Simulation summary

At the r2SCAN+U level, LiMn(CO3)(SO4) (space group P21) shows an average QTAIM charge of Li of 0.93 e, an average QTAIM charge of Mn of 1.87 e, an average QTAIM charge of C of 2.37 e, an average QTAIM charge of S of 4.12 e and an average QTAIM charge of O of -1.33 e.
According to r2SCAN, AlSr8 (space group I4/mmm) has an average QTAIM charge of Sr of 0.33 e and an average QTAIM charge of Al of -2.67 e.
According to r2SCAN, Pd6WV (space group P-6m2) has an average QTAIM charge of V of 1.29 e, an average QTAIM charge of W of 1.10 e and an average QTAIM charge of Pd of -0.40 e.
At the r2SCAN level, LiTlCdO3 (space group P21/m) shows an average QTAIM charge of Li of 0.91 e, an average QTAIM charge of Tl of 1.51 e, an average QTAIM charge of Cd of 1.24 e and an average QTAIM charge of O of -1.22 e.